HISS predicts that tetragonal Sc3Ir2Zn (P4/mmm) has a conventional cell volume of 102.5 Å³ and a number of atoms in the cell of 6.

HSE gives NaPS2 (Cm) a conventional cell volume of 178.4 Å³ and a number of atoms in the cell of 8.